Within r2SCAN, O6ScTaTi (space group Pc) is found to have a density of 6.10 g/cm³, an energy above competing phases of 9 meV/atom and a cohesive energy of 7.17 eV/atom.